DFT results

Co2 Ge2 La1 (I4/mmm, No. 139) | PBE | cell volume 173.0 Å³ | number of atoms in the cell 10
Co1 Ge1 Hf1 (Pnma, No. 62) | r2SCAN | cell volume V (12 atoms) 181.3 Å³
L12 Pt<sub>3</sub>Sn (Pm-3m, No. 221) | HSE06 | unit cell volume (Z = 1) 64.68 Å³
Cd2 Ge1 Se4 (I-4, No. 82) | r2SCAN | volume of the unit cell (14 atoms) 380.0 Å³